Task: estimate the r²SCAN with HSE06 band edges result for the $\mathrm{P_{N}}$ defect in Cs(NH$_3$)NH$_2$ (Pnma) (4c lattice site at (0.14, 0.25, 0.38) in reduced coordinates).
Answer: E(0/+) - E$_{VBM}$ 0.94 eV and E$_{CBM}$ - E(0/+) 2.99 eV

Q: What does r²SCAN give for ScSn$_5$ (Cmmm)?
A: The Drude plasma energy ħΩ_p is 6.46 eV, the rms band velocity at the Fermi level is 8.45 ×10⁵ m/s, the bulk resistivity × electron mean free path is 10.7 ×10⁻¹⁶ Ω m², the lowest plasma frequency ω$_p$ is 5.90 eV, the largest intraband plasma frequency is 7.14 eV and the ρ × λ (best axis) is 8.84 ×10⁻¹⁶ Ω m².

Q: What does HSE06 give for HgVCl$_2$ (P$\bar{3}$m1)?
A: The calculated smallest direct band-gap energy E$_g$,dir is 2.41 eV and the calculated band gap with SOC is 1.91 eV.

Task: estimate the PBE0 result for the $\mathrm{Zr_{Al}}$–$\mathrm{F_{O}}$ center in corundum (Al$_2$O$_3$) (remark: some electrons of F_O–Zr_Al(-3) may be the host's own).
Answer: E(3-/2-) - E$_{VBM}$ 8.10 eV

Q: What does r²SCAN give for Au substituting for In in TiAl3-type Pd3In (I4/mmm) (1 in 8)?
A: The near-Fermi-level density of states (DOS, window half-width ≈ 0.4 eV) is 0.649 states/eV per atom.

Task: estimate the GGA-PBEsol result for a neutral Cr-on-Fe antisite in CrFe4Rh (F-43m) (24-atom cell, from the pure elements) (remark: doubtful).
Answer: ΔE$_f$ 0.24 eV

Q: What does r²SCAN+rVV10 give for melt-quenched amorphous Te-Ge-Sn (39 at.% Ge and 8 at.% Sn, balance Te) (remark: a learned potential made the glass; this method failed its lab check; its conductivities tend to be low)?
A: The Allen-Feldman thermal conductivity at room temperature is 0.163 W/m-K and the heat diffusivity at room temperature is 0.126 mm²/s.

Q: What does r²SCAN+rVV10 with HSE06 band edges give for Pnma CuSbS2(001) on P-4m2 Si3Ge(110) [diamond structure (100)]?
A: The conduction band offset ΔE$_c$ (positive if lower in the substrate) is 0.68 eV.

Task: estimate the r²SCAN result for the (010) surface of Ca5As4P4 (C2/m) (ending in Ca over CaAs2, from the bulk band edges).
Answer: CBM depth below vacuum 2.53 eV

Task: estimate the r²SCAN with HSE06 band edges result for the $\mathrm{V_{Ho}}$ defect in xenotime-type HoAsO$_4$ (Δμ at the growth limit of lowest defect ΔH$_f$) (remark: further charges may be stable).
Answer: defect formation energy at mid-gap 3.66 eV

Q: What does r²SCAN+rVV10 give for RbPbIBr2 (P4/mbm)?
A: The zz component of the I electric-field-gradient tensor in its principal axis system is 27.1 ×10²¹ V/m², the asymmetry parameter η of the I EFG tensor is 0.00, the magnitude of C$_Q$(I) is 451 MHz, the position of the highest-frequency peak in the iodine NQR spectrum is 135 MHz, the zz component of the Br electric-field-gradient tensor in its principal axis system is 17.6 ×10²¹ V/m² and the asymmetry parameter η of the Br EFG tensor is 0.17.

Task: estimate the r²SCAN result for In$_3$BP$_4$ (R3m).
Answer: lowest ω$_{opt}$(Γ) (< 0 if imaginary) 44.91 1/cm

Task: estimate the r²SCAN result for Sc$_8$As$_4$PS$_3$ (R$\bar{3}$m).
Answer: electron-phonon interaction constant λ$_{el}$-ph 0.25, relative contribution of the three lowest phonon branches to λ 4 %, superconducting transition temperature 0.00 K, anisotropic T$_c$ 0.00 K, renormalized Sommerfeld coefficient γ$_0$(1 + λ$_{ep}$) 14 mJ/(K² mol of formula units) and Fermi-level density of states g(E$_F$) summed over spin 0.30 per eV per atom

Task: estimate the r²SCAN result for Na$_4$ThNp$_3$S$_8$ (R$\bar{3}$m).
Answer: ρλ along the worst axis 84.4 ×10⁻¹⁶ Ω m² and transport spin polarization 99 %

Q: What does r²SCAN give for ordered Ba$_{0.5}$Ca$_{0.5}$ZnGa (P$\bar{3}$m1)?
A: The nearest-neighbour Zn–Ga distance is 2.64 Å, the nearest-neighbour Ca–Zn distance is 3.05 Å and the nearest-neighbour Ba–Ga distance is 3.59 Å.

Q: What does HSE06 give for NaLi$_2$PaS$_4$ (P2/m)?
A: The calculated band gap is 2.64 eV.

Q: What does GGA-PBEsol give for FeIrNi$_6$ (P4/mmm)?
A: The bulk elastic modulus is 235 GPa.

Task: estimate the r²SCAN with spin–orbit coupling result for Mn$_3$Fe$_2$RhAs$_3$ (Amm2).
Answer: magnetic polarization J (spin only) 1.35 T

Q: What does HSE06 give for Mg$_2$AgF$_5$ (Cmcm) (biaxially strained by +2% in the (001) plane, cell otherwise fixed)?
A: The calculated minimum direct energy gap is 4.359 eV, the E(ε) − E(0) is 5.219 meV atom⁻¹ and the average in-plane stress (σ$_{xx}$ + σ$_{yy}$)/2 (tensile > 0) is 3.143 GPa.

Q: What does r²SCAN give for rock-salt YBi (Fm-3m)?
A: The electron-phonon interaction constant λ$_{el}$-ph is 0.09, the relative contribution of the three lowest phonon branches to λ is 33 %, the superconducting transition temperature is 0.00 K, the anisotropic T$_c$ is 0.00 K, the renormalized Sommerfeld coefficient γ$_0$(1 + λ$_{ep}$) is 0.57 mJ/(K² mol of formula units) and the Fermi-level density of states g(E$_F$) summed over spin is 0.11 per eV per atom.

Task: estimate the r²SCAN+rVV10 result for Cs3PaTe4 (Cmmm).
Answer: shear modulus of elasticity 9.8 GPa, modulus of elasticity in tension 25.1 GPa, Poisson coefficient 0.29, ρ$_{calc}$ 5.09 g/cc, bulk modulus 19.2 GPa and A$_U$ 1.0

Q: What does HSE06 give for ordered AgAu$_2$Ga$_{1.5}$Al$_{1.5}$O$_6$ (C2/m) (spin polarisation off)?
A: The calculated smallest direct band-gap energy E$_g$,dir is 1.98 eV.

Q: What does r²SCAN give for YNbF$_6$ (P3)?
A: The formation energy is -3.70 eV/atom.

Task: estimate the AM05+SOC result for WRhAl (P3$_1$12).
Answer: near-Fermi-level density of states (DOS, window half-width ≈ 0.2 eV) 0.583 states/eV per atom

Task: estimate the MACE-MPA-0 (machine-learned potential) result for Ti$_4$N$_3$ (Cmmm) (-1.5% uniaxial deformation along [010]) (remark: without LO-TO splitting).
Answer: highest-frequency Γ mode without LO–TO splitting 604 1/cm

Q: What does LDA give for SbSeI (Pnma) (remark: the highest polar mode's)?
A: The frequency of the q = 0 transverse optical mode is 206 1/cm.

Q: What does r²SCAN give for GeSbF5 (P1)?
A: The n for E ∥ (θ = 22° from z, φ = 177° from x) is 1.616, the n for E ∥ (θ = 72° from z, φ = −40° from x) is 1.702 and the n for E ∥ (θ = 77° from z, φ = 54° from x) is 1.710.

Task: estimate the r²SCAN+U+rVV10 result for Cr$_3$(PO$_4$)$_4$ (Cccm).
Answer: calculated monolayer energy gap 0.00 eV and calculated band gap of the insulating spin channel in the monolayer 3.74 eV

Q: What does GGA-PBEsol give for Sn$_3$Ti$_3$CoSeS (P$\bar{6}$)?
A: The lowest ω$_{opt}$(Γ) (< 0 if imaginary) is -97.86 1/cm.

Q: What does r²SCAN give for ScZr$_4$Co$_5$ (P4/mmm)?
A: The formation energy is -0.33 eV/atom.

Q: What does r²SCAN with HSE06 band edges give for the $\mathrm{Li_{Mg}}$ defect in MgGeN$_2$ (Cm) (2a site at x = 0.25, y = 0, z = 0.75, in equilibrium with the competing phases the host would decompose into) (remark: further charges may be stable)?
A: The defect formation energy at the valence band maximum (q = 0) is 2.01 eV and the defect formation energy at the valence band maximum (q = -1) is 2.83 eV.

Task: estimate the r²SCAN+rVV10 shifted to the HSE06 gap result for C$_{15}$H$_{17}$ClCuN$_2$O$_2$ (P$\bar{1}$).
Answer: index of refraction at 589 nm along a principal axis tilted 24° from a 1.58, index of refraction at 37° to the b-axis for a wavelength of 589 nm 1.91 and refractive index at 589 nm at 29° to the c axis 2.03